DFT results

HSE06 hybrid DFT run on amorphous HfO2, Sc on Hf's site, mean over sites (remark: this method missed its lab check; a learned potential made the glass; only 2 of 6 sites gave a value) finished: vertical level position in the gap measured from E_V, charge change -1 to 0 = 0.00 eV, vertical trap depth below the conduction band edge for q = -1 → 0 = 5.67 eV